hexagonal MoRe3Te8 (#187); optB88-vdW; unit-cell volume (Z = 1) 332.8 Å³